We ran HSE06 on antisite indium on the strontium sublattice in Sr$_2$InTaO$_6$ (strontium indium tantalum oxide) [P2$_1$/c, #14] and found that its transition level above valence band (+1/-1) is 3.40 eV and its transition level below conduction band (+1/-1) is 2.44 eV.

We ran r²SCAN with HSE06 band edges on aluminum incorporated on the lead sublattice in Na$_4$PbO$_4$ (sodium lead oxide) [P-1, #2] and found that its transition level above valence band (0/-1) is 2.19 eV and its transition level below conduction band (0/-1) is 0.62 eV.

We ran r²SCAN with HSE06 band edges on potassium incorporated on the barium sublattice in Ba$_2$Bi$_2$O$_7$ (barium bismuth oxide) [Imma, #74] (4c (0.25, 0.25, 0.25)) (remark: further charges may be stable) and found that its transition level above valence band (+1/-1) is 0.58 eV and its transition level below conduction band (+1/-1) is 0.85 eV.

When a hydrogen interstitial in AgP$_{15}$ (silver phosphide) [P-1, #2] is calculated with r²SCAN+rVV10 with HSE06 band edges, the transition level above valence band (+1/-1) is 1.27 eV and the transition level below conduction band (+1/-1) is 0.38 eV.

We ran HSE06 on antisite oxygen on the arsenic sublattice in ZrCuSiAs-type LaZnAsO and found that its transition level above valence band (+1/-1) is 0.89 eV and its transition level below conduction band (+1/-1) is 0.42 eV.

We ran PBE0 on fluorine incorporated on the oxygen sublattice adjacent to magnesium incorporated on the gallium sublattice in β-Ga$_2$O$_3$ [C2/m, #12] and found that its transition level above valence band (+1/0) is 0.87 eV.

When O vacancy in GaAl3O6 [P-1] (site 2i at 0.12 0.83 0.67) is calculated with HSE06 (remark: further charges may be stable), the transition level above valence band (+2/0) is 2.84 eV and the transition level below conduction band (+2/0) is 2.96 eV.

When a bismuth monovacancy in La$_4$Bi$_2$S$_9$ (lanthanum bismuth sulfide) [Pnma, #62] (4c (0.43, 0.25, 0.44)) is calculated with HSE06, the transition level above valence band (-1/-3) is 1.04 eV and the transition level below conduction band (-1/-3) is 0.67 eV.

We ran HSE06 on Mg on Si's site in 4H-SiC [P63mc] and found that its transition level above valence band (+1/0) is 0.32 eV, its transition level below conduction band (+1/0) is 2.82 eV, its transition level above valence band (0/-1) is 0.69 eV, its transition level below conduction band (0/-1) is 2.45 eV, its transition level above valence band (-1/-2) is 1.15 eV and its transition level below conduction band (-1/-2) is 1.99 eV.

We ran r²SCAN+rVV10 with HSE06 band edges on nitrogen incorporated on the tellurium sublattice in CuGa$_2$AsTe$_2$ [I-4m2, #119] and found that its transition level above valence band (0/-1) is 0.03 eV and its transition level below conduction band (0/-1) is 0.91 eV.

When lithium incorporated on the beryllium sublattice in Be$_2$SnGeP$_4$ [I-4, #82] (2c (0, 0.5, 0.25)) is calculated with HSE06, the transition level above valence band (0/-1) is 0.04 eV and the transition level below conduction band (0/-1) is 1.59 eV.

We ran HSE06 on P on Si's site in Cu2MgSiTeSe3 [Cm] and found that its transition level above valence band (+1/0) is 0.94 eV, its transition level below conduction band (+1/0) is 0.84 eV, its transition level above valence band (0/-1) is 1.23 eV and its transition level below conduction band (0/-1) is 0.55 eV.